orthorhombic Zn2AuPdSr2 in No. 26; HSE; conventional cell volume: 282.8 Å³; number of formula units Z: 2
RbInSn2Se6 in P1; r2SCAN+rVV10; conventional cell volume (20 atoms): 626.8 Å³
PbZnTe2 in R3m; MACE-MPA-0+D3(BJ) (machine-learned potential); cell volume (hexagonal axes, 12 atoms): 400.0 Å³; volume per atom: 33.33 Å³
monoclinic lithium thioindate (LiInS2) in No. 8; r²SCAN; cell volume V (Z = 16): 1455 Å³
hexagonal lithium indium oxide (LiInO2) in No. 194; LDA; unit cell volume: 103.8 Å³; number of atoms in the cell: 8
monoclinic VMnO3 in No. 9; r2SCAN+rVV10; unit cell volume: 200.0 Å³; number of atoms in the cell: 20
cubic RuTi15 in No. 221; r²SCAN; cell volume: 270.4 Å³; number of atoms in the cell: 16; volume per atom: 16.90 Å³
orthorhombic Tl2GeClBr3 in No. 71; r²SCAN; unit cell volume: 464.6 Å³; number of atoms in the cell: 14
monoclinic RuMn3TiP4 in No. 12; r2SCAN+rVV10; cell volume: 513.7 Å³; number of formula units Z: 4
tetragonal Zr2MgSc in No. 123; r²SCAN; unit cell volume (Z = 1): 92.12 Å³
rhombohedral Zn3Ca2O5 in No. 160; OFR2; volume of the unit cell (hexagonal axes): 415.9 Å³; number of formula units Z: 3
pyrochlore lutetium titanate in No. 227; r²SCAN; cell volume V (88 atoms): 999.7 Å³
tetragonal MoNb2Si2 in No. 127; AM05; unit cell volume (10 atoms): 150.1 Å³
hexagonal GaCo4Fe5 in No. 194; r²SCAN; conventional cell volume: 241.2 Å³; number of formula units Z: 2
orthorhombic NiHf3P in No. 63; GGA-PBEsol; unit cell volume: 361.6 Å³; number of formula units Z: 4; volume per atom: 18.08 Å³
monoclinic NiPd3Ge4 in No. 6; RPBE; unit cell volume (8 atoms): 130.5 Å³; volume per atom: 16.32 Å³